{"formula": "rutile SnO2", "sg": "P42/mnm", "case": "Ga atom occupying a Sn lattice site neighboring a Sb atom occupying a Sn lattice site", "xc": "PBE0", "binding energy (Ga_Sn^{•} + Sb_Sn^{•} ⇌ (Ga_Sn–Sb_Sn)^{••}, positive = bound) [eV]": -0.19, "binding energy (Ga_Sn^{×} + Sb_Sn^{•} ⇌ (Ga_Sn–Sb_Sn)^{•}, positive = bound) [eV]": 0.15, "binding energy (Ga_Sn′ + Sb_Sn^{•} ⇌ (Ga_Sn–Sb_Sn)^{×}, positive = bound) [eV]": 0.46}